First-principles data

DFT (r2SCAN) run on Sc2ZrN3 in Immm, interstitial S (remark: with one N atom pushed out of its site) finished: ΔV_rel(S_i) = 22.3 Å³